DFT results

PuHoK$_{2}$O$_{6}$ (space group Fm-3m)
functional: r2SCAN meta-GGA
net magnetisation without the 4f contribution: 0.00 μB per formula unit

PaDy$_{3}$Rb$_{3}$S$_{8}$ (space group R-3m)
functional: r2SCAN+rVV10
net magnetisation without the 4f contribution: 0.00 μB per formula unit